According to r2SCAN+U, Mg6HgMnO8 [P4/mmm] has a ρ of 5.25 g/cc and a ΔE vs. competing phases of 233 meV per atom.
At the r2SCAN+rVV10 level, Dy4Bi3Te [No. 139] shows a ρ of 9.61 g/cc, a ΔE vs. competing phases of -3 meV per atom and a total DOS at the Fermi energy of 0.24 per eV per atom.
According to r2SCAN, Ca2Pd2O5 [No. 14] has a ρ of 5.61 g/cc, a ΔE vs. competing phases of 13 meV per atom and an atomisation energy per atom of 4.76 eV atom⁻¹.
At the r2SCAN level, Sr5Hf2N6 [No. 12] shows a ρ of 5.81 g/cc, a ΔE vs. competing phases of 336 meV per atom and an atomisation energy per atom of 4.85 eV atom⁻¹.
According to r2SCAN+rVV10, Ba2InSbS5 [No. 36] has a ρ of 4.63 g/cc.
According to r2SCAN, CaGa4Al2 [No. 63] has a ρ of 4.46 g/cc.
According to r2SCAN+rVV10, AlGeTe3 [No. 148] has a ρ of 5.43 g/cc, a ΔE vs. competing phases of -6 meV per atom and an atomisation energy per atom of 3.36 eV atom⁻¹.
According to PBEsol, BaBi2 [No. 63] has a ρ of 8.71 g/cc, a ΔE vs. competing phases of 18 meV per atom and a total DOS at the Fermi energy of 0.37 per eV per atom.